rhombohedral COTe (R3m, rhombohedral) by PET-OMat-S+D3(BJ) (machine-learned potential) => lowest optical phonon at the zone centre (negative if imaginary) 103.3 cm⁻¹
orthorhombic HZnOF (Pnma, orthorhombic) by PET-OMat-S (machine-learned potential) => lowest optical phonon at the zone centre (negative if imaginary) 61.61 cm⁻¹
orthorhombic Ga4PAsSb2 (Pmm2, orthorhombic), +0.75% uniaxial strain along [010] by SevenNet-0+D3(BJ) (machine-learned potential) => lowest optical phonon at the zone centre (negative if imaginary) 50.14 cm⁻¹
monoclinic Au2Ga2S3Se (C2, monoclinic) by r2SCAN => lowest optical phonon at the zone centre (negative if imaginary) 39.26 cm⁻¹